Calculated properties

Cu2BeGeTe4 (space group I-4, no. 82), temp. 300 K by r2SCAN+rVV10 -> lattice thermal conductivity within one 100 nm grain (a) 5.4 W/(m K), lattice thermal conductivity within one 100 nm grain (b) 5.4 W/(m K), lattice thermal conductivity within one 100 nm grain (c) 4.2 W/(m K)
Lu2TeS (space group R3m) by optB88-vdW -> volume 23.2 Å³/atom
Li2TaNbO6 (space group R3, no. 146), W(Ta) center by DD-RSH-CAM -> transition level above valence band (+1/0) 4.61 eV, transition level below conduction band (+1/0) 1.70 eV
Rb2AgAlSb2 (space group Ibam, no. 72) by r2SCAN + spin-orbit coupling -> valence spin splitting 0.00 meV, valence spin splitting coefficient α 0.00 eV Å, conduction spin splitting 0.00 meV, conduction spin splitting coefficient α 0.00 eV Å
Sr3Mg2In7 (space group R-3m, no. 166) by DFT (r2SCAN) -> colour CIELAB (L*) 84, colour CIELAB (a*) 0.00, colour CIELAB (b*) -3, colour CIELAB (C*) 3
Ca2IrCu (space group Amm2, no. 38) by DFT (r2SCAN) -> volume 22.8 Å³/atom
Ti2N2S (space group P6_3/mmc, no. 194) by DFT (r2SCAN) -> bulk over shear modulus 2.56, longitudinal sound speed 8.04 km/s, transverse sound speed 4.07 km/s, mean sound speed 4.57 km/s, Debye temperature 593 K, minimum lattice thermal conductivity 1.7 W/(m K)
Cs-I (100) surface, half a plane of Cs termination above Cs by DFT (r2SCAN) -> outer atoms move out from slab middle (Cs) -0.12 Å
BiOF (space group R-3m, no. 166) by DFT (r2SCAN) -> quadrupole coupling size (O) 0.699 MHz, highest NQR line (O) 0.210 MHz, field gradient Vzz (F) -0.51 ×10²¹ V/m², field gradient's asymmetry (F) 0.00
SnB4O7 (space group Pmn21), Sb on Sn's site by r2SCAN with HSE06 band edges (remark: further charges may be stable) -> transition level above valence band (+1/0) 3.24 eV, transition level below conduction band (+1/0) 1.55 eV, transition level above valence band (0/-1) 4.11 eV, transition level below conduction band (0/-1) 0.68 eV
Sr2SnBi2 (space group Immm, no. 71) by r2SCAN+rVV10 -> density 6.92 g/cm³, cohesive energy 3.27 eV/atom, states at Fermi level 0.37 per eV per atom
Sr2MnHfO6 (space group I4/m) by hybrid DFT (HSE06) -> theoretical least direct gap 3.46 eV, theoretical band gap with spin-orbit coupling 3.45 eV
Ir2HfIn (space group I4/mmm, no. 139) by DFT (r2SCAN) -> resistivity times mean free path along worst axis 74.4 ×10⁻¹⁶ Ω m²
ZnCN2 (space group P6_3/mmc, no. 194) by DFT (r2SCAN) (remark: doubtful) -> electron effective mass 0.49 m_e
Mg2ZnCdO4 (space group P-1, no. 2) by DFT (r2SCAN) -> volume 10.4 Å³/atom
C2H8AsNO3 (space group P2_1, no. 4) by r2SCAN+rVV10 -> energy above hull 114 meV/atom, cohesive energy 3.97 eV/atom, density 2.11 g/cm³
La3PtN (space group Pnma) by DFT (r2SCAN) -> electrons per atom (filled shells, N 2p) 3.9, band centre from the Fermi level (filled shells, N 2p) -2.85 eV
BaP4Te2 (space group Pnma, no. 62), Ge(P) center, 4c site (0.38, 0.25, 0.12), most favorable growth conditions for this defect by r2SCAN+rVV10 with HSE06 band edges -> formation energy with Fermi level in mid gap 0.45 eV
FePt2Zn (space group P4/mmm), (102) surface, ending in FePt2Zn over FePt2Zn by DFT (r2SCAN) -> tensile surface stress averaged over directions 2.9 N/m
PtSeS (space group P2_1/m, no. 11), temp. 600 K by r2SCAN+rVV10 -> median speed (heat carriers along the best direction) 2.2 km/s, median lifetime (heat carriers along the best direction) 17 ps
Lu3ScO6 (space group R-3, no. 148) by DFT (r2SCAN) -> magnetic moment 0.00 μB/atom
TlC3H2Se (space group P-1, no. 2) by r2SCAN + spin-orbit coupling -> undoped Seebeck coefficient (900 K) -90 μV/K
Ba2BiAs2 (space group Cmmm, no. 65) by r2SCAN+rVV10 (remark: elastically unstable) -> elastic constant (C11) 72.3 GPa, elastic constant (C12) 27.8 GPa, elastic constant (C13) 28.8 GPa, elastic constant (C22) 77.8 GPa, elastic constant (C23) 30.1 GPa, elastic constant (C33) 63.1 GPa
Hf3N4 (space group C2/m, no. 12), temp. 300 K by DFT (r2SCAN) -> lattice thermal conductivity (a) 10 W/(m K), lattice thermal conductivity (b) 18 W/(m K), lattice thermal conductivity (c) 11 W/(m K)